DFT results

r²SCAN run on Ba5I4Te3 (C2/m, no. 12) finished: cell volume (24 atoms) = 1160 Å³
r2SCAN+rVV10 run on Sc2V3Sb4 (P63/mmc) finished: cell volume (18 atoms) = 387.4 Å³
vdW-DF2 run on ZrVBr6 (P-31m) finished: cell volume = 262.1 Å³, number of atoms in the cell = 8
r2SCAN+rVV10 run on Al5GeSb4 (I-4, no. 82) finished: cell volume = 559.2 Å³, number of atoms in the cell = 20
r2SCAN+rVV10 run on AsGa2InTe3 (Cm, no. 8) finished: cell volume (14 atoms) = 419.0 Å³
PET-OMat-S (machine-learned potential) run on PdRb2Te2 (Immm, no. 71) finished: cell volume (10 atoms) = 363.3 Å³
r²SCAN run on La24ZrTi11O60 (Pm) finished: cell volume (96 atoms) = 1496 Å³
PBEsol run on Ru4Ti3V (Im-3m, no. 229) finished: cell volume (Z = 2) = 221.6 Å³
PBEsol run on zirconium germanate (ZrGeO4) (R-3m, no. 166) finished: cell volume (hexagonal axes, Z = 3) = 180.5 Å³
PBEsol run on La3O3Se (R-3, no. 148) finished: cell volume (hexagonal axes) = 892.1 Å³, number of formula units Z = 6
EAM (force field) run on AgAlAu (Amm2, no. 38) finished: cell volume (24 atoms) = 416.7 Å³
r²SCAN run on TaGe (P-6m2) finished: cell volume (Z = 1) = 33.58 Å³, volume per atom = 16.79 Å³
PBEsol run on NiS6Ti3 (R-3, no. 148) finished: cell volume (hexagonal axes) = 480.0 Å³, number of formula units Z = 3
r²SCAN run on rock-salt ZnTe (Fm-3m) finished: cell volume (8 atoms) = 188.4 Å³
MACE-MPA-0 (machine-learned potential) run on Cs2SeN2 (R-3m) (remark: doubtful: it relaxed to a cell whose proportions differ from the given one's by over 8%) finished: cell volume (hexagonal axes, Z = 3) = 507.9 Å³, volume per atom = 33.86 Å³
PET-MAD-S 1.6 (machine-learned potential) run on AsLuPSc (I-4m2, no. 119) finished: cell volume (16 atoms) = 332.5 Å³
r2SCAN+U run on Bi2Mn12O25 (I4/m) finished: cell volume = 844.7 Å³, number of atoms in the cell = 78
BLYP run on thorium oxyselenide (ThOSe) (P4/nmm, no. 129) finished: cell volume = 121.7 Å³, number of atoms in the cell = 6
PET-OMat-S (machine-learned potential) run on MgNi2In (P63/mmc) finished: cell volume (Z = 2) = 123.4 Å³
r²SCAN run on CGa2O (R3m, no. 160) finished: cell volume (hexagonal axes, Z = 3) = 148.0 Å³
PBEsol run on AlGa2P3 (P3m1, no. 156) finished: cell volume (Z = 1) = 121.3 Å³
CHGNet 0.3.0 (machine-learned potential) run on A15 AuV3 (Pm-3n, no. 223) finished: cell volume (Z = 2) = 116.2 Å³, volume per atom = 14.52 Å³
r2SCAN+rVV10 run on NaAg2PtCl8 (P2/m) finished: cell volume = 278.3 Å³, number of atoms in the cell = 12
r2SCAN+rVV10 run on AgBr6RbSc (P312, no. 149) finished: cell volume (9 atoms) = 306.1 Å³, volume per atom = 34.01 Å³